Calculated properties

Formula, Symmetry, Functional, Result
NaCl-type lithium iodide, -, PET-OMAD-S (machine-learned potential), cell volume (Z = 4) 205.2 Å³; volume per atom 25.65 Å³
Mg3ZnTe4, Cm, MACE-MPA-0+D3(BJ) (machine-learned potential), unit cell volume 513.0 Å³; number of formula units Z 2; volume per atom 32.06 Å³
Pt3NiGeSi3, "Pm, #6", optB88-vdW, unit cell volume 122.4 Å³; number of atoms in the cell 8
RbK4Cl5, Pmmn, r2SCAN+rVV10, volume of the conventional unit cell 2021 Å³; number of formula units Z 6
PbFCl-type EuOCl, P4/nmm, r2SCANh, unit cell volume (6 atoms) 106.0 Å³; volume per atom 17.67 Å³
BaPd5Ge2, Immm, r²SCAN, unit-cell volume 298.4 Å³; number of atoms in the cell 16
NaSn2O3(OH)3, "Cm, #8", r2SCAN+rVV10, unit cell volume 254.2 Å³; number of atoms in the cell 24
NbMoSSe3, "P3m1, #156", PBE+D3(BJ), volume of the conventional unit cell (6 atoms) 118.3 Å³; volume per atom 19.71 Å³
AgAl, "R-3m, #166", GGA-PBEsol, "volume of the conventional unit cell (hexagonal axes, Z = 3) 97.09 Å³"
ZrFe4Pd, F-43m, MS1, conventional cell volume 326.5 Å³; number of formula units Z 4
V6AlSb, "Pm-3, #200", r²SCAN, cell volume V (8 atoms) 114.2 Å³
Fe2In, "P-3m1, #164", GGA-PBEsol, unit-cell volume 42.06 Å³; number of formula units Z 1
CaCdW2O8, "I-4, #82", r²SCAN, unit cell volume (Z = 2) 305.3 Å³; volume per atom 12.72 Å³
Ga3AlP4, "P3m1, #156", GFN1-xTB (tight binding), unit cell volume 177.9 Å³; number of formula units Z 1
barium zinc oxide, "Cmcm, #63", r2SCAN+rVV10, unit cell volume 244.5 Å³; number of formula units Z 4
InTaOBr4, P4, r²SCAN, cell volume 204.5 Å³; number of formula units Z 1
CuInSSe, I212121, DFT-LDA, unit cell volume 350.4 Å³; number of atoms in the cell 16
copper(II) niobate, "I222, #23", r2SCAN+U, cell volume V 428.0 Å³; number of formula units Z 4; volume per atom 11.89 Å³
delta-TaN, Fm-3m, optB86b-vdW, conventional cell volume 85.12 Å³; number of formula units Z 4; volume per atom 10.64 Å³
Tl4ZnBr2Cl4, "Pmn21, #31", r2SCAN+rVV10, cell volume V (Z = 2) 650.3 Å³; volume per atom 29.56 Å³
Zn3GeO, "Pm-3m, #221", MACE-MPA-0 (machine-learned potential), unit cell volume 75.43 Å³; number of atoms in the cell 5; volume per atom 15.09 Å³
La4O4TeSe, "Cmmm, #65", r2SCAN+rVV10, unit cell volume 426.2 Å³; number of atoms in the cell 20; volume per atom 21.31 Å³
Cd2PI, "R3m, #160", PBE+D3, unit-cell volume (hexagonal axes) 377.3 Å³; number of formula units Z 3
WGa3, "I4/mmm, #139", PET-MAD-S 1.6 (machine-learned potential), unit cell volume 119.3 Å³; number of formula units Z 2